Computed values

Fm-3m TiN(100) on I4/mmm Tb2O2Te(101), fit 2; r2SCAN+rVV10; shortest distance across 2.14 Å; interface dipole 0.800 eV
KSnFI2 in P2_1/m, two-dimensional structure, 2 layers; TM; surface electron affinity 2.83 eV
emplectite (BiCuS2), Cu on the Bi site (CuBi); r2SCAN+rVV10 with HSE06 band edges (remark: further charges may be stable); unpaired electrons (charge 0) 0.00; unpaired electrons (charge -1) 1; unpaired electrons (charge -2) 0.00
Cd2HgZn2Se5 in R3m; DFT (r2SCAN); formation energy -0.66 eV per atom